First-principles data

DFT-r2SCAN run on Tb2Ru3Si5 (Ibam) finished: interband imaginary permittivity ε″ at 0.5 eV = 33, interband imaginary permittivity ε″ at 0.75 eV = 33, interband imaginary permittivity ε″ at 1 eV = 25, interband imaginary permittivity ε″ at 1.25 eV = 19, interband imaginary permittivity ε″ at 1.5 eV = 19, interband imaginary permittivity ε″ at 2 eV = 15
DFT-r2SCAN run on Na₄Zn₂SnGe (#38) finished: interband imaginary permittivity ε″ at 3 eV = 13, interband imaginary permittivity ε″ at 5 eV = 4.2
DFT-r2SCAN run on TiMo₂Al (#216) finished: interband imaginary permittivity ε″ at 0.5 eV = 49, interband imaginary permittivity ε″ at 0.75 eV = 19, interband imaginary permittivity ε″ at 1 eV = 53, interband imaginary permittivity ε″ at 1.25 eV = 52, interband imaginary permittivity ε″ at 1.5 eV = 39, interband imaginary permittivity ε″ at 2 eV = 22
DFT-r2SCAN run on Ni₇GaBi₂As₂ (#139) finished: interband imaginary permittivity ε″ at 3 eV = 10, interband imaginary permittivity ε″ at 5 eV = 6.6
DFT-r2SCAN run on VW5Mo2 (I4/mmm) finished: interband imaginary permittivity ε″ at 0.5 eV = 25, interband imaginary permittivity ε″ at 0.75 eV = 26, interband imaginary permittivity ε″ at 1 eV = 29, interband imaginary permittivity ε″ at 1.25 eV = 34, interband imaginary permittivity ε″ at 1.5 eV = 34, interband imaginary permittivity ε″ at 2 eV = 24
DFT-r2SCAN run on Hf₂ZrAuN (#123) finished: interband imaginary permittivity ε″ at 3 eV = 17, interband imaginary permittivity ε″ at 5 eV = 7.3
DFT-r2SCAN run on PuMnGe (#194) finished: interband imaginary permittivity ε″ at 3 eV = 16, interband imaginary permittivity ε″ at 5 eV = 10
DFT-r2SCAN run on Mg₃PdZn₂ (#123) finished: interband imaginary permittivity ε″ at 0.5 eV = 60, interband imaginary permittivity ε″ at 0.75 eV = 67, interband imaginary permittivity ε″ at 1 eV = 63, interband imaginary permittivity ε″ at 1.25 eV = 44, interband imaginary permittivity ε″ at 1.5 eV = 39, interband imaginary permittivity ε″ at 2 eV = 11